Within rev-vdW-DF2, Zr2Ti3NbN6 in Pm is found to have a density of states N(E) averaged over approximately EF ± 0.4 eV of 0.404 states/eV per atom.
the Cu(001)/bixbyite-structured In₂O₃(110) interface was studied in r2SCAN+rVV10, where its interfacial separation equals 1.82 Å.
Within r2SCAN with HSE06's shift, a-As₂₇Ge₂₃Te₃₆Se₁₄ (remark: a learned potential made the glass; this method failed a lab check: Tauc gap, between like materials) is found to have a computed Tauc band gap of 0.744 eV.
CaNi4P3 in Pnma was studied in DFT (r2SCAN), where its shear modulus equals 48 GPa and its modulus of elasticity equals 127 GPa.